Computed values

| compound | symmetry | method | result |
|---|---|---|---|
| scandium monoselenide (ScSe) | No. 187 | r2SCAN meta-GGA | volume of the conventional unit cell 41.28 Å³; number of formula units Z 1 |
| MgZnO2 | No. 12 | rigid-ion Morse (force field) | unit-cell volume 148.6 Å³; number of atoms in the cell 16; volume per atom 9.287 Å³ |